Calculated properties

ZnBe$_4$S$_5$ [P2$_1$, no. 4]; strained cells' levels (r2SCAN, without spin-orbit coupling); valence-band deformation potential 2.3 eV
lithium triborate (LiB$_3$O$_5$) [I$\bar{4}$2d, no. 122]; r2SCAN; mass per unit volume 1.71 g/cm3; E$_{hull}$ (compound itself excluded from the hull) 3 meV atom⁻¹; crystal binding energy relative to isolated atoms 6.40 eV atom⁻¹ [experimental value: LiB3O5 (Pna21): density 2.47 g/cm³ (298 K)]
Na$_2$CaSnTe$_4$ [I$\bar{4}$2m, no. 121]; r2SCAN+rVV10; heat of formation -0.95 eV atom⁻¹
Na$_2$BaSiO$_4$ [I$\bar{4}$2m, no. 121]; HSE06; theoretical E$_g$^dir 5.86 eV
Ra$_2$CaI$_6$ [P$\bar{6}$2m, no. 189]; DD-RSH-CAM with spin-orbit coupling; theoretical band-gap energy 3.92 eV
NbRuRhCu [P4mm]; PBE; V/N 14.5 Å³ per atom
Cd$_3$Hg$_3$S$_5$Se [P3m1, no. 156], -2% biaxial strain in the (0001) plane; PET-OMAD-S (machine-learned potential); V/N 25.0 Å³ per atom
InGaS2 [R3m]; r2SCAN+rVV10; conduction-band density of states effective mass 0.20 m₀; m*$_e$ along the lightest axis 0.20 m₀; effective electron mass m$_n$* in the direction of largest mass 0.22 m₀; splitting between the lowest and next conduction bands at the conduction band minimum 1.90 eV; hole DOS mass 1.06 m₀; m$_h$* along the lightest direction 0.18 m₀